Computed values

DFT (r2SCAN) predicts that B5H2LiO9 (P21/c) has a unit-cell volume (Z = 4) of 677.3 Å³.
DFT (r2SCAN) predicts that O11Sr4Zr4 (P1) has a unit cell volume (19 atoms) of 278.5 Å³.
DFT-PBE predicts that Al3N8Sb2Y3 (Pm) has a cell volume (16 atoms) of 232.7 Å³ and a volume per atom of 14.55 Å³.
PET-OMAD-S (machine-learned potential) gives ferroelectric LiNbO3 (R3c) a cell volume V (hexagonal axes, 30 atoms) of 315.6 Å³ and a volume per atom of 10.52 Å³.
DFT-PBE predicts that Mg3V2B10 (Cmmm) has a unit cell volume (Z = 2) of 260.4 Å³ and a volume per atom of 8.680 Å³.
OFR2 gives AsBiHgSn (I212121) a conventional cell volume of 519.6 Å³ and a number of atoms in the cell of 16.
DFT-PBEsol predicts that CdHgZn2Te4 (Pm) has a cell volume (8 atoms) of 248.7 Å³.
rev-vdW-DF2 predicts that Pd3TeSSe4 (P3m1) has a conventional cell volume (9 atoms) of 181.4 Å³.
rVV10 predicts that C10H14O4Ni (P-1) has a unit cell volume of 253.4 Å³ and a number of atoms in the cell of 29.
mBEEF gives ILaO4P2 (P4/mmm) (remark: doubtful: it relaxed to a cell whose proportions differ from the given one's by over 8%) a unit cell volume (8 atoms) of 140.8 Å³.
DFT-PBEsol gives Ga3BN3P (Cm) a cell volume of 187.7 Å³ and a number of formula units Z of 2.
rev-vdW-DF2 predicts that AsC2SiTi4 (P-6m2) has a unit-cell volume (8 atoms) of 104.7 Å³.
DFT (LDA) predicts that Mg5CdPt4Au2 (I4/mmm) has a unit-cell volume of 378.8 Å³ and a number of atoms in the cell of 24.
DFT-PBE predicts that Ag2InMg (Fm-3m) has a volume of the conventional unit cell (Z = 4) of 309.7 Å³.
DFT (LDA) predicts that Bi2MgO6 (P-31m) has a unit-cell volume of 114.5 Å³ and a number of formula units Z of 1.
MEAM (force field) predicts that Ni7Ti (P-6m2) has a cell volume V (Z = 1) of 91.70 Å³ and a volume per atom of 11.46 Å³.